First-principles data

## PdAu3 in Fmmm
AM05 results
unit cell volume: 259.9 Å³
number of atoms in the cell: 16

## La2FeAlO6 in P4/mmm, No. 123
MACE-MPA-0 (machine-learned potential) results
unit cell volume: 116.8 Å³
number of formula units Z: 1
volume per atom: 11.68 Å³